Formula  Symmetry  Functional  Total magnetic moment per formula unit [μB]
BaC4  Cmcm  r2SCAN  0.00
rhombohedral Zr2Nb3Re  R-3m, #166  r2SCAN  0.00